Calculated properties

When Ag3OsBr2F6 in C2/m is calculated with r²SCAN shifted to the HSE06 gap, the n(0) is 1.93, the high-frequency dielectric constant ε_∞ is 3.74, the n(589 nm) is 2.29, the birefringence Δn at long wavelengths is 0.124, the Δn at 589 nm is 0.484 and the photon energy at which the direct absorption coefficient reaches 1 μm⁻¹ is 2.06 eV.